First-principles data

compound	space group	theory	cell volume V (22 atoms) [Å³]	volume per atom [Å³]
β-Zn₂P₂O₇	C2/m, No. 12	r2SCAN meta-GGA	236.5	10.75